Zr2CoNi [No. 38]; r2SCAN; volume of the unit cell 131.1 Å³; number of formula units Z 2; volume per atom 16.39 Å³
SnAs (tin arsenide) [No. 139]; LDA; unit cell volume (Z = 2) 90.99 Å³
Sr2BN2Cl [No. 166]; PET-OMat-S (machine-learned potential); unit cell volume (hexagonal axes) 381.3 Å³; number of formula units Z 3
ErSmMn12As7 [No. 174]; PBE; unit-cell volume 309.5 Å³; number of atoms in the cell 21; volume per atom 14.74 Å³
CaMnAlIn2 [No. 123]; rMS-RPBEl (remark: not the ground state; doubtful); cell volume 116.5 Å³; number of atoms in the cell 5; volume per atom 23.29 Å³
hcp Zn [P63/mmc]; optB86b-vdW; volume of the unit cell (2 atoms) 29.62 Å³
rhombohedral BiAlO3; LDA; cell volume (hexagonal axes, Z = 6) 317.7 Å³; volume per atom 10.59 Å³
CoInGa2O6 [No. 15]; r2SCAN+U; volume of the unit cell 461.6 Å³; number of formula units Z 4
Zn4P2S [P4/mmm]; PBEsol; unit cell volume (7 atoms) 120.0 Å³
MoW3Te8 [No. 44]; r2SCAN+rVV10; unit cell volume 619.7 Å³; number of atoms in the cell 24
matlockite-type bismuth oxide iodide; LAK; volume of the unit cell 160.1 Å³; number of formula units Z 2
PtSiGe [No. 129]; r2SCAN; cell volume V 102.1 Å³; number of formula units Z 2; volume per atom 17.02 Å³